Simulation summary

With r²SCAN+U, we obtain for double perovskite La2CoFeO6 in R-3, #148 a F_vib(50 K) of 60 meV atom⁻¹, a F_vib(100 K) of 58 meV atom⁻¹, a F_vib(200 K) of 48 meV atom⁻¹, a F_vib(298 K) of 30 meV atom⁻¹, a F_vib(600 K) of -62 meV atom⁻¹ and a F_vib(1000 K) of -240 meV atom⁻¹.
With PBEsol, we obtain for ZrPdIn5 in P4/mmm, #123 a lowest zone-center optical phonon frequency (negative if imaginary) of 71.80 cm^-1, a phonon-induced electrical resistivity parallel to the basal plane at 300 K of 29.96 μΩ cm, a phonon contribution to the c-axis resistivity at 300 K of 61.29 μΩ cm, an electron-phonon coupling parameter of 0.718 and a 300 K electron mean free path of 4.716 nm.
Calculations on Ba4H4ICl3 in P4mm, #99 with r²SCAN+rVV10 yield a ⟨q_Bader⟩(Ba) of 1.50 e, a ⟨q_Bader⟩(H) of -0.70 e, a ⟨q_Bader⟩(I) of -0.73 e and a ⟨q_Bader⟩(Cl) of -0.83 e.
Calculations on RbKS in Pnma, #62 with HSE06 yield a calculated bandgap energy of 3.32 eV.
With r²SCAN, we obtain for RbLuO2 in R-3m, #166 (300 K) a median vg (heat carriers, highest-κ direction) of 1.9 km s⁻¹ and a median relaxation time τ of the heat carriers in the direction of maximum thermal conductivity of 9.1 ps.
With r²SCAN, we obtain for SmRu3B2 in P6/mmm a width of the hyperbolic frequency range of 0.00 eV and an avg. Im ε_inter for λ from 800 to 2500 nm of 46.
Calculations on P41212 SiO2(001) on Fm-3m Ni(100) with r²SCAN+rVV10 (remark: this method missed its lab check) yield an out-of-plane static dielectric constant of the film material (bulk value) of 3.85 and an ion-clamped dielectric constant of the film's bulk crystal perpendicular to the film plane of 2.24.
With r²SCAN, we obtain for the (110) surface of Sc2Si3 in Fdd2 a surface formation energy of 1.10 J/m².
Calculations on MgTa2O6 in Pmn21, #31 with r²SCAN yield a powder d_eff of 4.30 pm/V, a largest nonlinear optical coefficient d with fundamental and second harmonic polarised in the same direction of 10.1 pm/V and a Miller's delta of 0.077 pm/V.
With r²SCAN, we obtain for Nb5Rh6Ga in Immm, #71 a second-order elastic constant C44 of 115 GPa, a second-order elastic constant C55 of 118 GPa and a second-order elastic constant C66 of 105 GPa.
With r²SCAN, we obtain for Y3PdAgAuIn3 in P-6 a bulk modulus B0 of 88 GPa.
Calculations on Mg2Pt3Al in P-3m1, #164 with r²SCAN yield a ⟨q_Bader⟩(Mg) of 1.64 e, a ⟨q_Bader⟩(Pt) of -1.78 e and a ⟨q_Bader⟩(Al) of 2.08 e.